Calculated properties

- Pd2B (space group Fm-3m): r2SCAN meta-GGA cell volume V (Z = 4) 151.0 Å³, volume per atom 12.58 Å³
- Au6HfY (space group P4mm): r2SCAN meta-GGA cell volume V 153.1 Å³, number of formula units Z 1
- LaPt2Au2 (space group Immm): vdW-DF cell volume V (Z = 2) 219.5 Å³, volume per atom 21.95 Å³
- PtTi6Ge2 (space group P-62m): DFT (PBEsol) cell volume V (9 atoms) 144.2 Å³, volume per atom 16.02 Å³